Calculated properties

Within r²SCAN, TiFeRuSn (space group F4̄3m, #216) (calculated at 300 K) is found to have an ω at 50% κ_ph accumulation (100 nm grains) of 111 cm^-1 and an ω at 90% κ_ph accumulation (100 nm grains) of 241 cm^-1.
Within r²SCAN, Hg₄SSe₃ (space group C2/m, #12) is found to have a volume per atom of 23.1 Å³ per atom.
ScInS₂ (space group R3̄m, #166) was studied in GGA-PBEsol (remark: without LO-TO splitting), where its ω_max(Γ) equals 315 cm^-1.
GaAl₂Te₃ (space group C2/m, #12) was studied in r²SCAN+rVV10, where its second-order elastic constant C46 equals 7.8 GPa.
PtAg3 (space group Pm-3m) (-1% uniaxial strain along [001]) was studied in GGA-PBEsol, where its calculated E_gap equals 0.00 eV.
SrCa6Sn3N2 (space group Cmmm) was studied in r²SCAN, where its Ca–N nearest-neighbor distance equals 2.25 Å, its Sr–N nearest-neighbor distance equals 2.66 Å, its Sn–Sn nearest-neighbor distance equals 3.13 Å and its Ca–Sn nearest-neighbor distance equals 3.34 Å.
Within r²SCAN, YPd₂Al₂ (space group I4/mmm, #139) is found to have a Pd–Al nearest-neighbor distance of 2.51 Å and an Y–Pd nearest-neighbor distance of 3.17 Å.
Within r²SCAN, Nb₄InGaB₂ (space group P6̄m2, #187) is found to have a free-carrier plasma frequency of 2.95 eV, a Fermi-surface rms average of v_F of 4.32 ×10⁵ m/s, a ρ_0λ product of 27.2 ×10⁻¹⁶ Ω m², a minimum plasma frequency of 2.61 eV, an ω_p,max of 3.10 eV and a figure of merit ρλ along the optimal transport axis of 26.5 ×10⁻¹⁶ Ω m².